formula  space group  case  method  remark  result
Ni₅Ga₂Sn  I4/mmm, No. 139  -  r²SCAN  -  energy of formation -0.24 eV/atom
Ca₂Rh₂In  C2/c, No. 15  -  r²SCAN  -  states at the Fermi level 0.43 per eV per atom
CrRhBr₆  C2, No. 5  -  r²SCAN+U+rVV10  -  net moment 0.38 μB/atom
amorphous HfTiLaOx (Hf:Ti:La = 74:14:12)  -  -  r²SCAN+rVV10  a learned potential made the glass  harmonic heat capacity (500 K) 0.353 J/(g K); harmonic heat capacity (600 K) 0.364 J/(g K)
Na₃Ni(AsO₄)(CO₃)  P2₁/m, No. 11  -  r²SCAN+U  -  electron density of states mass 1.6 m_e; effective density of conduction states at 300 K 5.2e+19 per cm³; distance to the next conduction band of its spin 0.02 eV; hole mass 18 m_e; hole density of states mass 8.5 m_e; effective density of valence states at 300 K 6.2e+20 per cm³
LuCuO₂  R-3m, No. 166  +2% (10-10) biaxial strain  PBEsol  -  energy relative to the unstrained cell 9.873 meV/atom; mean in-plane stress, positive in tension 5.409 GPa
Pm-3m YZn(111) on Pnma PbCl2(001)  -  -  r²SCAN+rVV10  -  shortest distance across 2.62 Å; interface dipole -1.23 eV
ScCmGe₂O₇  C2, No. 5  -  r²SCAN shifted to the HSE06 gap  -  refractive index at 589 nm (at 9° from c) 1.83; refractive index at 589 nm (along b) 1.87; refractive index at 589 nm (nearly perpendicular to the bc plane) 1.89
Sr₂Cu₂CmRuO₉  P3m1, No. 156  -  r²SCAN  -  volume 11.6 Å³/atom
ZrVIr  Imma, No. 74  193Ir Mössbauer spectrum  r²SCAN  -  isomer shift against Ir metal (Ir) 1.77 mm/s
NaSrIrH6  P3m1  -  r²SCAN  -  density 5.043 g/cm³; mean distance to the nearest neighbour 1.847 Å; lattice constant a 5.036 Å; lattice constant c 4.631 Å; mean distance from the Sr site to its 15 nearest neighbours 2.782 Å
AlPS4  P-42c  -  r²SCAN+rVV10  -  gap slope with pressure -206 meV/GPa; calculated gap slope with log volume 3.28 eV; calculated least direct gap slope with log volume 1.88 eV; hydrostatic bulk modulus 15.9 GPa